Computed values

r²SCAN shifted to the HSE06 gap predicts that As2 Ca2 Mg2 O1 in I4/mmm, no. 139 has a theoretical excess of the optical onset over the energy gap of 0.11 eV, a direct absorption edge (α = 10 μm⁻¹) of 2.78 eV, a coefficient of direct absorption for 589 nm light of 5.7 per μm and a theoretical maximum power conversion efficiency of a 0.5 μm thick solar cell from direct absorption of 24.3 %.

r²SCAN shifted to the HSE06 gap + spin-orbit coupling predicts that Sb2 Te3 in C2/m, no. 12 has a theoretical excess of the optical onset over the energy gap of 0.09 eV, a direct absorption edge (α = 10 μm⁻¹) of 1.03 eV, a coefficient of direct absorption for 589 nm light of 78 per μm and a theoretical maximum power conversion efficiency of a 0.5 μm thick solar cell from direct absorption of 9.7 %.

r²SCAN shifted to the HSE06 gap predicts that Ag1 Ba2 Cu1 F2 S2 in P$\bar{4}$m2, no. 115 has a theoretical excess of the optical onset over the energy gap of 0.05 eV, a direct absorption edge (α = 10 μm⁻¹) of 3.82 eV, a coefficient of direct absorption for 589 nm light of 0.00 per μm and a theoretical maximum power conversion efficiency of a 0.5 μm thick solar cell from direct absorption of 7.3 %.

r²SCAN+U shifted to the HSE06 gap predicts that Co6 Mg1 O16 Zn4 in Cm, no. 8 has a theoretical excess of the optical onset over the energy gap of 0.06 eV, a direct absorption edge (α = 10 μm⁻¹) of 1.82 eV, a coefficient of direct absorption for 589 nm light of 14 per μm and a theoretical maximum power conversion efficiency of a 0.5 μm thick solar cell from direct absorption of 25.8 %.

r²SCAN+rVV10 shifted to the HSE06 gap predicts that Fr1 Rb1 S3 V1 in C2/m, no. 12 has a theoretical excess of the optical onset over the energy gap of 0.12 eV, a direct absorption edge (α = 10 μm⁻¹) of 3.51 eV, a coefficient of direct absorption for 589 nm light of 0.00 per μm and a theoretical maximum power conversion efficiency of a 0.5 μm thick solar cell from direct absorption of 13.0 %.

r²SCAN shifted to the HSE06 gap gives S5 Sr2 U1 Zn1 in Cmc2$_1$, no. 36 a theoretical excess of the optical onset over the energy gap of 0.08 eV and a direct absorption edge (α = 10 μm⁻¹) of 2.70 eV.

r²SCAN+rVV10 shifted to the HSE06 gap predicts that Ag2CdSBr2 in Cmc21 has a theoretical excess of the optical onset over the energy gap of 0.29 eV, a direct absorption edge (α = 10 μm⁻¹) of 3.88 eV, a coefficient of direct absorption for 589 nm light of 0.00 per μm and a theoretical maximum power conversion efficiency of a 0.5 μm thick solar cell from direct absorption of 13.0 %.

r²SCAN+rVV10 shifted to the HSE06 gap gives Al3 Ba3 P5 in R$\bar{3}$c, no. 167 a theoretical excess of the optical onset over the energy gap of 0.14 eV, a direct absorption edge (α = 10 μm⁻¹) of 2.67 eV, a coefficient of direct absorption for 589 nm light of 0.00 per μm and a theoretical maximum power conversion efficiency of a 0.5 μm thick solar cell from direct absorption of 16.2 %.